DFT results

| Compound | Symmetry | System | measured | Method | Remark | Result |
|---|---|---|---|---|---|---|
| Li2InAlS2Se2 | C2 | - | - | DFT-r2SCAN | - | lowest optical phonon frequency at Γ (imaginary shown as negative) 81.63 cm⁻¹ |
| La3MoO6 | R-3, rhombohedral | - | - | DFT-PBEsol | not the ground state | maximum spin magnetic moment on a single atom 1.861 Bohr magnetons |
| Li3TiPt4 | I4/mmm | - | - | DFT-r2SCAN | - | ε_1 at 633 nm -14; absorptive part ε_2 of the complex permittivity for 633 nm light 20 |
| TiGeO4 | I41md, tetragonal | - | - | DFT-r2SCAN | - | high-frequency relative permittivity 5.57; lowest zone-centre optical mode frequency 61 cm⁻¹; highest Γ-point phonon frequency including LO–TO splitting 831 cm⁻¹; mean wavenumber of the polar vibrational modes 68 cm⁻¹ |
| La3ZnIn2 | P-3m1, trigonal | - | - | DFT-r2SCAN | - | average Bader charge of La 1.19 e; average Bader charge of Zn -0.94 e; average Bader charge of In -1.32 e |
| C9H3I2NO2S | C2/c, monoclinic | - | - | DFT (LDA) | - | hole effective mass (harmonic mean over directions) 3.832 m₀ |
| CaMg2Ga2N4 | Cm, monoclinic | holes | - | HSE06 with spin–orbit coupling | - | thermoelectric power at 900 K and a carrier density of 1e+18 cm⁻³ 840 μV K⁻¹; thermoelectric power at 900 K and a carrier density of 1e+19 cm⁻³ 642 μV K⁻¹; thermoelectric power at 900 K and a carrier density of 1e+20 cm⁻³ 444 μV K⁻¹; thermoelectric power at 900 K and a carrier density of 1e+21 cm⁻³ 248 μV K⁻¹ |
| K2CN4O5 | P21/c, monoclinic | - | - | DFT-HSE06 | - | theoretical E_g 4.3 eV |
| calcium orthovanadate (Ca3V2O8) | C2/m, monoclinic | -0.75% uniaxial strain along [010] | unstrained Ca3V2O8 (II, trigonal, R3c): density 3.172 g/cm³ | DFT-r2SCAN | - | unit-cell edge length a 9.826 Å; b 5.465 Å; cell length c 6.895 Å; density ρ 3.454 g cm⁻³; average nearest-neighbour interatomic distance 1.845 Å; shortest V–neighbor distance in the first coordination shell 1.685 Å |
| C16H14Cl2Cu2N2O2 | P21/c, monoclinic | - | - | r2SCAN+rVV10 | - | formation energy relative to the convex hull 248 meV/atom; E_coh per atom 4.96 eV atom⁻¹; density ρ 1.95 g cm⁻³ |
| beta-gallium oxyhydroxide | Pmn21, orthorhombic | - | - | DFT-HSE06 | - | conduction-band DOS effective mass from HSE06 0.32 m₀; HSE06 Fermi surface complexity factor for electrons 1; HSE06 electron effective mass along the lightest direction 0.30 m₀; maximum eigenvalue of the electron effective mass tensor at the HSE06 level 0.35 m₀; assured n-type complexity factor calculated with the HSE06 hybrid functional 1; assured DOS mass m_d* for electrons from HSE06 0.32 m₀ |
| RbY(SO4)2 | P2/c | - | - | DFT-r2SCAN | - | formation energy relative to the convex hull 0.0 meV/atom; E_coh per atom 5.07 eV atom⁻¹; density ρ 3.51 g cm⁻³ |